Calculated properties

[LDA] CsNa3I4 [Pm-3m, #221] (remark: doubtful: the cell and its end members may not have kept one structure): energy of mixing from NaI and CsI in the Fm-3m structure = 125.0 meV/atom